{"formula": "Al2CaSe2S2", "sg": "Cccm, no. 66", "case": "evaluated at temperature T = 600 K", "xc": "DFT-r2SCAN", "phonon frequency below which 50% of the heat is carried for a grain size of 100 nm [1/cm]": 67, "phonon frequency below which 90% of the heat is carried for a grain size of 100 nm [1/cm]": 400}
{"formula": "lithium bismuth palladium oxide (LiBiPd2O4)", "sg": "P4/nmm, no. 129", "case": "evaluated at temperature T = 600 K", "xc": "DFT-r2SCAN", "phonon frequency below which 50% of the heat is carried for a grain size of 100 nm [1/cm]": 62, "phonon frequency below which 90% of the heat is carried for a grain size of 100 nm [1/cm]": 209}
{"formula": "calcium magnesium manganese oxide (Ca3MgMnO6)", "sg": "R-3c, no. 167", "case": "evaluated at temperature T = 600 K", "xc": "r²SCAN+U", "phonon frequency below which 50% of the heat is carried for a grain size of 100 nm [1/cm]": 115, "phonon frequency below which 90% of the heat is carried for a grain size of 100 nm [1/cm]": 380}
{"formula": "DyTaO4", "sg": "P2/c", "case": "at 300 K", "xc": "DFT-r2SCAN", "phonon frequency below which 50% of the heat is carried for a grain size of 100 nm [1/cm]": 85, "phonon frequency below which 90% of the heat is carried for a grain size of 100 nm [1/cm]": 363}